Ba3P2O2Se6 (P-3m1) | DFT-LDA | unit cell volume 338.8 Å³ | number of atoms in the cell 13
Al$_2$B$_3$Ga$_2$P$_7$ (Imm2) | HSE06 hybrid DFT | unit-cell volume (Z = 2) 455.6 Å³ | volume per atom 16.27 Å³
BiSe$_2$Tl (R-3m) | r2SCAN+rVV10 | conventional cell volume (hexagonal axes, 12 atoms) 353.8 Å³
Cu$_2$S$_2$Se$_2$TiZn (Fmm2) | PET-OMat-S (machine-learned potential) | unit cell volume 665.2 Å³ | number of atoms in the cell 32
AuNPtSr$_2$ (P4/mmm) | SCAN+rVV10 | volume of the conventional unit cell (5 atoms) 109.2 Å³
IO$_6$PbY (P-31c) | r2SCAN meta-GGA | volume of the conventional unit cell 278.1 Å³ | number of formula units Z 2 | volume per atom 15.45 Å³
C15 LaOs$_2$ | HSE06 hybrid DFT | unit cell volume (Z = 8) 454.9 Å³
Ba$_2$O$_7$SrTi$_2$ (R-3m) | r2SCAN meta-GGA | unit cell volume (hexagonal axes, Z = 6) 1107 Å³ | volume per atom 15.38 Å³
BaO$_7$PbV$_2$ (Cc) | r2SCAN+rVV10 | volume of the unit cell 660.4 Å³ | number of formula units Z 4
AlAs$_2$Cu$_2$GaO$_{10}$ (P2$_1$) | r2SCAN meta-GGA | conventional cell volume 422.4 Å³ | number of formula units Z 2
Cr$_6$Ru (P2$_1$/m) | r2SCAN meta-GGA | volume of the unit cell (70 atoms) 926.8 Å³ | volume per atom 13.24 Å³
BaNb$_2$P$_2$ (I4/mmm) | r2SCAN meta-GGA | unit-cell volume 223.5 Å³ | number of atoms in the cell 10 | volume per atom 22.35 Å³
Ge$_4$Ni$_3$ (C2/m) | PET-OMat-S (machine-learned potential) | unit cell volume 206.5 Å³ | number of atoms in the cell 14
K$_2$MgS$_4$Zr (P2/m) | vdW-DF3-opt1 | volume of the unit cell (Z = 1) 179.1 Å³
Y2SiMoO8 (I-4) | AM05 | unit cell volume 276.0 Å³ | number of atoms in the cell 24
CoSbO4 (I41md) | r2SCAN+U | volume of the conventional unit cell 259.2 Å³ | number of formula units Z 4
RuNiPtAl (F-43m) | SOGGA | volume of the conventional unit cell (16 atoms) 211.3 Å³ | volume per atom 13.21 Å³
Nb3CoNi2Si3 (P3m1) | DFT (PBEsol) | conventional cell volume (Z = 1) 132.8 Å³ | volume per atom 14.75 Å³
ordered SrMo$_2$Si$_{1.5}$Ge$_{0.5}$C (I4mm) | BEEF-vdW | unit cell volume (24 atoms) 405.3 Å³
Cu3Al (Pmmn) | PET-OMAD-S (machine-learned potential) | unit cell volume (8 atoms) 95.60 Å³
NdNiO$_3$ (Pm-3m) | PET-OMat-S (machine-learned potential) (remark: not the ground state) | cell volume 55.77 Å³ | number of formula units Z 1 | volume per atom 11.15 Å³
SnGe (P63mc) | DFT-LDA | unit-cell volume 108.9 Å³ | number of formula units Z 2 | volume per atom 27.23 Å³
BaIrNiAg (R3m) | r2SCAN+rVV10 | volume of the unit cell (hexagonal axes, Z = 3) 265.4 Å³
Rb$_4$SiTe$_4$ (P4$_2$/nmc) | r2SCAN+rVV10 | cell volume V (18 atoms) 763.7 Å³